When the (101) surface of YCoGa in Pnma (top layer Y, then YGa) is calculated with r2SCAN meta-GGA, the displacement of surface yttrium atoms away from the middle of the slab is -0.10 Å.

We ran r2SCAN meta-GGA on magnesium monoxide (MgO) in Fm-3m and found that its cell parameter a is 4.195 Å, its crystal density is 3.627 g/cc, its nearest-neighbor distance averaged over all atoms is 2.097 Å and its Mg–neighbour distance averaged over the 6 closest atoms is 2.097 Å. Experimentally, it has a = 4.2 Å (fcc) and a density of 3.58 g/cm³ (periclase, 298 K).

We ran r2SCAN meta-GGA on Ca2AgRh3O8 in R3m and found that its average net Bader charge per Ag atom is 0.68 e, its average net Bader charge per Ca atom is 1.58 e, its average net Bader charge per Rh atom is 1.49 e and its average net Bader charge per O atom is -1.04 e.

We ran r2SCAN+rVV10 on the Mo(100)–ML MoTe2 interface (remark: the sheet didn't stay whole) and found that its rigid work of separation is 2.432 J/m2, its interfacial spacing is 2.167 Å, its contact work function is 3.933 eV and its shift of the vacuum level caused by the 2D overlayer is 0.595 eV.

When Mo3WO12 in Pm is calculated with HISS, the calculated E_g is 3.2 eV.

We ran AMSET without the carriers' screening of phonons (r2SCAN's bands fitted to HSE06's, with spin-orbit coupling) on CsInSb4 in C2 (temperature: 600, bands: hse06, carriers: electrons, doping: 19) and found that its thermoelectric power from AMSET for 10¹⁹ electrons/cm³ at 600 K is -430 uV/K.

When C16H11BrO2 in P-1 is calculated with r2SCAN+rVV10, the mean C Bader volume is 10.2 Å3, the mean H Bader volume is 6.4 Å3, the mean O Bader volume is 16.6 Å3 and the mean Br Bader volume is 35.5 Å3.

When Nb2V4Sn3C3 in C2/c is calculated with r2SCAN meta-GGA, the electronic density of states at the Fermi level N(E_F) is 0.52 per eV per atom.

We ran r2SCAN+rVV10 on CaYInCl6 in P-31c and found that its VB1–VB2 splitting is 0.33 eV.

When the (010) surface of ZnBeSe2 in Pna21 (top layer Se, then ZnBe, pattern: 2 of 2 that end so) is calculated with r2SCAN meta-GGA, the displacement of surface selenium atoms away from the middle of the slab is 0.12 Å.

When Ag3IrF7 in Cm is calculated with r2SCAN meta-GGA, the m_h* (∥ b) is 2.9 m₀, the effective mass of holes at 13° to the c-axis is 3.3 m₀ and the m* of holes at 13° from the normal to (100) is 13 m₀.

We ran r2SCAN+rVV10 on Rb2TlAlAs2 in Ibam and found that its energy above hull (E_hull) is 73 meV atom⁻¹, its E_coh per atom is 2.82 eV atom⁻¹, its crystal density is 4.93 g/cc and its formation enthalpy with spin-orbit coupling is -0.496 eV atom⁻¹.